{"formula": "Y6Al2C", "sg": "Fm-3m, No. 225", "xc": "r²SCAN", "optical dielectric constant (real part, 633 nm)": -2.2, "ε″(633 nm)": 16}
{"formula": "Sc4CPS2", "sg": "P2/m, No. 10", "xc": "r²SCAN", "optical dielectric constant (real part, 633 nm)": 12, "ε″(633 nm)": 6.5}
{"formula": "Ca6Ga5Al", "sg": "Cmmm", "xc": "r²SCAN", "optical dielectric constant (real part, 633 nm)": -12, "ε″(633 nm)": 14}
{"formula": "Y2ScAuN", "sg": "P4/mmm", "xc": "r²SCAN", "optical dielectric constant (real part, 633 nm)": 7.5, "ε″(633 nm)": 13}
{"formula": "ZrRhAu2", "sg": "I-4m2, No. 119", "xc": "r²SCAN", "optical dielectric constant (real part, 633 nm)": 15, "ε″(633 nm)": 24}
{"formula": "Ru5IrGa6", "sg": "Immm, No. 71", "xc": "r²SCAN", "optical dielectric constant (real part, 633 nm)": 2.1, "ε″(633 nm)": 5.2}
{"formula": "Sc11Ag4Al9", "sg": "Cmmm, No. 65", "xc": "r²SCAN", "optical dielectric constant (real part, 633 nm)": -1.2, "ε″(633 nm)": 24}
{"formula": "HoMnGe", "sg": "Pnma, No. 62", "xc": "r²SCAN", "optical dielectric constant (real part, 633 nm)": 4.5, "ε″(633 nm)": 14}
{"formula": "V6AlP", "sg": "Pm-3, No. 200", "xc": "r²SCAN", "optical dielectric constant (real part, 633 nm)": 0.65, "ε″(633 nm)": 31}
{"formula": "Ag6InGa12", "sg": "R-3m, No. 166", "xc": "r²SCAN", "optical dielectric constant (real part, 633 nm)": -31, "ε″(633 nm)": 26}
{"formula": "BaZrAs2", "sg": "R3m, No. 160", "xc": "r²SCAN+rVV10", "optical dielectric constant (real part, 633 nm)": 2.6, "ε″(633 nm)": 8.9}
{"formula": "LaAuSi", "sg": "Immm, No. 71", "xc": "r²SCAN", "optical dielectric constant (real part, 633 nm)": 2.7, "ε″(633 nm)": 13}
{"formula": "La3PTe2", "sg": "C2/c", "xc": "r²SCAN+rVV10", "optical dielectric constant (real part, 633 nm)": 4.3, "ε″(633 nm)": 1.9}
{"formula": "InZrSe2", "sg": "P-3m1", "xc": "r²SCAN+rVV10", "optical dielectric constant (real part, 633 nm)": 8.0, "ε″(633 nm)": 8.4}
{"formula": "Ca5ScMg6", "sg": "Immm", "xc": "r²SCAN", "optical dielectric constant (real part, 633 nm)": -7.2, "ε″(633 nm)": 10}
{"formula": "Er2Pd2Pb", "sg": "P4/mbm, No. 127", "xc": "r²SCAN", "optical dielectric constant (real part, 633 nm)": -0.61, "ε″(633 nm)": 18}